Crystal  Space group  Case  Theory  Remark  Result  expt.
SbNbO<sub>4</sub>  Cmc2<sub>1</sub>  biaxial ε<sub>∥</sub> = -0.8%, (001) plane  DFT (PBEsol)  -  lowest Γ-point phonon frequency excluding acoustic modes (imaginary reported as negative) 58.66 cm⁻¹  -
Mg6ZnGa5  Cmmm  -  DFT (r2SCAN)  -  number of 3d electrons per zinc atom in filled states 10; barycentre of the filled part of the Zn 3d band referenced to the Fermi energy -7.63 eV; number of 4s electrons per gallium atom in filled states 1.5; barycentre of the filled part of the Ga 4s band referenced to the Fermi energy -6.08 eV; number of 4p electrons per gallium atom in filled states 2.9; barycentre of the filled part of the Ga 4p band referenced to the Fermi energy -3.05 eV  -
Sc<sub>2</sub>InTe  R3m  -  DFT (PBEsol)  -  calculated band gap E<sub>g</sub> 0.00 eV  -
cubic perovskite BaZrO<sub>3</sub>  -  -  DFT (r2SCAN)  -  Raman efficiency (strongest line) 0 ×10⁻⁹ per cm per sr; summed Raman efficiency ΣS_i (all peaks) 0 ×10⁻⁹ per cm per sr; orientationally averaged clamped-ion permittivity 4.48  electronic permittivity = 4
YCuOSe  P4/nmm  -  MACE-MPA-0 (machine-learned potential)  without LO-TO splitting  ω<sub>max</sub>(Γ) 468 cm⁻¹  -
delafossite CuAlO<sub>2</sub>  R-3m  -  hybrid DFT (HSE06)  -  calculated max. energy gap near E<sub>F</sub> 3.496 eV; calculated energy of the lowest unoccupied state relative to the highest occupied state 3.496 eV  -
HfZrSe<sub>3</sub>Te  P-3m1  neutral Se vacancy (VSe) (site 1 of 3), pure-element reservoirs, 36-atom supercell  rev-vdW-DF2  doubtful: it includes the strain energy of another functional's geometry  E<sub>form</sub> 3.87 eV  -
SrPtGeO<sub>6</sub>  P-31c  -  hybrid DFT (HSE06)  -  magnitude of the largest Pt magnetic moment within atomic spheres 0.58 Bohr magnetons; magnitude of the largest O magnetic moment within atomic spheres 0.19 Bohr magnetons  -
NbMoS3Se  P3m1  -1.5% uniaxial strain along [11-20]  GFN1-xTB (tight binding)  doubtful: it relaxed to a cell whose proportions differ from the given one's by over 8%; without LO-TO splitting  ω<sub>max</sub>(Γ) 367 cm⁻¹  -
PbFeF5  C2/c  -  r²SCAN+U  -  electron DOS effective mass 24 m0; effective density of states in the conduction band at 300 K 2.9e+21 per cm³; energy offset of the next same-spin conduction band 0.13 eV; hole eff. mass 1.5 m0; density of states effective mass of holes 2.2 m0; effective valence band density of states (300 K) 8.3e+19 per cm³  -
CuZn3InS5  P1  Zn on In's site, site 1a at 0.5 0.06 0.8, in the growth that favours it most  r²SCAN with HSE06 band edges  -  defect formation energy ΔH<sub>D</sub>,q (q = 0, E<sub>F</sub> = E<sub>V</sub>) 0.94 eV; defect formation energy ΔH<sub>D</sub>,q (q = -1, E<sub>F</sub> = E<sub>V</sub>) 1.08 eV  -
NiPdS<sub>4</sub>  C2/c  600 K  r²SCAN+rVV10  -  frequency at which the normalised accumulated lattice thermal conductivity for 100 nm crystallites reaches 50% 66 cm⁻¹; frequency at which the normalised accumulated lattice thermal conductivity for 100 nm crystallites reaches 90% 162 cm⁻¹  -